compound & space group & functional & remark & result \\
\hline
tetragonal SnPd6V & P4/mmm & r2SCAN meta-GGA & - & magnetic moment per formula unit 0.00 μB \\
rhombohedral AlCrH6 & R-3 & HSE06 hybrid DFT & another spin order may be lower & magnetic moment per formula unit 3.00 μB \\
ScHfCN & P4/mmm & r2SCAN meta-GGA & - & total spin moment 0.00 μB/formula unit \\
tetragonal Ni4PtRu2Mn & P4/mmm & GGA-PBEsol & another spin order may be lower & magnetic moment 1.62 μB/formula unit \\
α-beryllium hydride & Ibam & r2SCAN meta-GGA & - & total spin moment 0.00 μB per formula unit \\
trigonal Rh11Y4Ba2 & P-3m1 & GGA-PBE & - & total magnetic moment per formula unit 0.00 μB \\
D022 VPt3 & I4/mmm & HSEsol & other calculations of this phase find no net moment & magnetic moment per formula unit 1.16 μB \\
hexagonal Bi2BaO6 & P63/mcm & r2SCANh & - & magnetic moment per formula unit 0.00 μB \\
PdCo & P-3m1 & GGA-PBE & - & net magnetic moment 2.09 μB per formula unit \\
orthorhombic Mn3As2 & Amm2 & r2SCAN meta-GGA & - & total magnetic moment 0.00 μB/formula unit \\
Li2Ni3H4 & I4/mmm & r2SCAN meta-GGA & - & total spin moment per formula unit 0.00 μB \\
hexagonal TaCo2Ge & P63/mmc & r2SCAN meta-GGA & - & net moment per formula unit 0.00 μB \\
MgMoF6 & P63/mmc & r2SCAN meta-GGA & another spin order may be lower & net moment 2.0 μB/formula unit \\
BPH3F5 & R3 & r2SCAN+D4 & - & total magnetic moment 0.00 μB/formula unit \\
tetragonal SrIF (strontium fluoroiodide) & P4/nmm & rev-vdW-DF2 & - & net magnetisation per formula unit 0.00 μB \\
tetragonal Ru4CuSr10O20 & I4/m & r2SCAN meta-GGA & - & magnetic moment per formula unit 1.00 μB \\
monoclinic Pd8LiCs15I16Cl32 & C2 & HSEsol & - & net moment per formula unit 0.00 μB \\
cubic HoTe (holmium monotelluride) & Pm-3m & r2SCAN+rVV10 & 4f moments left out & magnetic moment 0.73 μB per formula unit \\
triclinic CoFeLa2O6 & P-1 & GGA-PBEsol & another spin order may be lower & magnetic moment 5.0 μB per formula unit \\
trigonal Ru3MnSc2 & P-3m1 & GGA-PBEsol & another spin order may be lower & magnetic moment per formula unit 2.23 μB \\
orthorhombic KNiCl3 (potassium nickel trichloride) & Imma & r2SCAN+U & - & total spin moment 0.00 μB per formula unit \\
KLi3PbO4 & P-1 & r2SCAN meta-GGA & - & magnetic moment per formula unit 0.00 μB \\
In2WO4 & I-42d & GGA-PBE & - & magnetic moment 0.00 μB per formula unit \\
orthorhombic In2SrSe4 & Cccm & r2SCAN+rVV10 & - & total spin moment per formula unit 0.00 μB \\
tetragonal SrSiP2 & I-42d & r2SCAN+rVV10 & - & net moment per formula unit 0.00 μB \\
La2Co3AuSi4 & P-4m2 & r2SCAN meta-GGA & another spin order may be lower & total spin moment per formula unit 3.31 μB \\
tetragonal Pb2FeMnLa & I-4m2 & HSE03 & not the ground state & net moment 7.31 μB/formula unit \\
tetragonal Sn6Bi4La2O21 & I-42d & r2SCAN meta-GGA & - & total spin moment 0.00 μB per formula unit \\
triclinic ReMgCO6 & P-1 & r2SCAN meta-GGA & - & magnetic moment 0.00 μB/formula unit \\
orthorhombic Ga3Sm2Ge & Pmm2 & r2SCAN+rVV10 & 4f moments left out & magnetic moment 0.00 μB per formula unit \\
tetragonal YInP2O8 & I-4m2 & HSE06 hybrid DFT & - & total spin moment 0.00 μB/formula unit \\
monoclinic MgCs2Br4 & P21/c & HSEsol & - & total spin moment per formula unit 0.00 μB \\